According to DFT-r2SCAN, Mg2SrO3 [Immm] has a me* along a of 0.36 m_e, a me*[001] of 0.48 m_e and an electron effective mass along the b axis of 0.50 m_e.

According to DFT-r2SCAN, Sc2InPuO8 [Cmmm] has a me*[001] of 5.6 m_e, an electron effective mass along the b axis of 43 m_e and a me* along a of 45 m_e.

At the r2SCAN+rVV10 level, ErSm2K3S6 [C2/m] shows an electron effective mass along the b axis of 0.50 m_e, a me* along a of 0.50 m_e and an effective mass of electrons along the ab-plane normal of 0.72 m_e.

According to DFT-r2SCAN, ZnTa2O6 [C2/m] has an electron effective mass along the b axis of 1.4 m_e, a CB effective mass me* at 2° from the a* direction of 2.1 m_e and a conduction-band effective mass at 2° from the c axis of 3.4 m_e.

At the DFT-r2SCAN level, quartz-type boron arsenate shows an effective mass of electrons in the (001) plane of 0.67 m_e and a me*[001] of 0.60 m_e.

According to r2SCAN+U+rVV10, CsMn2Br6 [C2/m] has an electron effective mass along the b axis of 1.3 m_e, a me* along a of 5.8 m_e and an effective mass of electrons along the ab-plane normal of 21 m_e.

At the r2SCAN+rVV10 level, NbRbCl6 [C2/c] shows an electron effective mass along the b axis of 3.4 m_e, a conduction-band effective mass at 4° from the c axis of 3.5 m_e and a CB effective mass me* at 4° from the a* direction of 5.0 m_e.

At the DFT-r2SCAN level, Na4SeO5 [I4] shows an effective mass of electrons in the (001) plane of 0.55 m_e and a me*[001] of 0.71 m_e.

According to r2SCAN+rVV10, K4HCl2F [P2/m] has an electron effective mass along the b axis of 0.86 m_e, an electron effective mass at 8° from the normal to the ab plane of 1.0 m_e and a conduction-band effective mass at 8° from the a axis of 1.2 m_e.

At the r2SCAN+rVV10 level, CeY2S5 [Cmcm] shows a me* along a of 25 m_e.

At the r2SCAN+rVV10 level, PbIn2NpCl8 [P2/m] shows an electron mass 18° off the [101] direction of 5.1 m_e and an electron mass 4° off the [10−1] direction of 14 m_e.

According to r2SCAN+U, Ba2MnAs2O8 [P21/c] has an electron mass 12° off the [10−1] direction of 0.43 m_e, a CB effective mass me* at 27° from the a* direction of 0.46 m_e and an electron effective mass along the b axis of 0.48 m_e.

At the r2SCAN+rVV10 level, Cs4GeP4S12 [C2/c] shows a CB effective mass me* at 4° from the a* direction of 1.5 m_e, a conduction-band effective mass at 4° from the c axis of 2.0 m_e and an electron effective mass along the b axis of 5.0 m_e.

At the r2SCAN+rVV10 level, Sr2GeAs2 [P21/c] shows a conduction-band effective mass at 6° from the c axis of 0.24 m_e, an electron effective mass along the b axis of 0.67 m_e and a CB effective mass me* at 6° from the a* direction of 2.0 m_e.

According to r2SCAN+rVV10, BiBa4Te2Br [I4/mmm] has an effective mass of electrons in the (001) plane of 0.37 m_e and a me*[001] of 0.36 m_e.

At the DFT-r2SCAN level, CsAuI4O12 [C2] shows a conduction-band effective mass at 6° from the a axis of 2.5 m_e, an electron effective mass at 6° from the normal to the ab plane of 16 m_e and an electron effective mass along the b axis of 19 m_e.

According to DFT-r2SCAN, CsAgBe2F6 [C2/c] has an effective mass of electrons along the ab-plane normal of 0.68 m_e, an electron effective mass along the b axis of 0.84 m_e and a me* along a of 0.98 m_e.

According to r2SCAN+rVV10, C14H6CaCuN2O8 [P21/c] has a conduction-band effective mass at 7° from the a axis of 34 m_e.

According to r2SCAN+rVV10, Ti(SO4)2·2H2O [P21/c] has a conduction-band effective mass at 4° from the c axis of 4.6 m_e, an electron effective mass along the b axis of 14 m_e and a CB effective mass me* at 4° from the a* direction of 39 m_e.

According to r2SCAN+U+rVV10, KMn2Cl6 [C2/m] has an electron effective mass along the b axis of 3.4 m_e, a CB effective mass me* at 4° from the a* direction of 6.4 m_e and a conduction-band effective mass at 4° from the c axis of 17 m_e.

At the r2SCAN+rVV10 level, BiCa3N [P63/mmc] shows an effective mass of electrons in the (001) plane of 0.31 m_e and a me*[001] of 0.10 m_e.

At the r2SCAN+rVV10 level, Tl2Hg3Se4 [C2/c] shows a CB effective mass me* at 17° from the a* direction of 0.19 m_e and an electron effective mass perpendicular to that direction of 0.25 m_e.

According to r2SCAN+rVV10, CdAlBr4 [P-1] has an electron mass 10° off the [01−1] direction of 0.48 m_e, a CB effective mass me* at 12° from the a* direction of 0.75 m_e and an electron mass 13° off the [111] direction of 0.90 m_e.

At the DFT-r2SCAN level, Ba2Y(CO3)2F3 [Pbcn] shows a me*[001] of 2.0 m_e, an electron effective mass along the b axis of 5.2 m_e and a me* along a of 17 m_e.